Within MACE-MPA-0 (machine-learned potential), Sr2MgIn3 (Cm) is found to have a unit cell volume (Z = 2) of 363.8 Å³.